First-principles data

Task: estimate the r2SCAN result for Ti2Ni-type Hf2Co.
Answer: interband contribution to ε2 at 3 eV 18 and interband contribution to ε2 at 5 eV 9.2

Task: estimate the r2SCAN result for tetragonal Au2PdSn (P4/mmm).
Answer: interband contribution to ε2 at 3 eV 14 and interband contribution to ε2 at 5 eV 6.8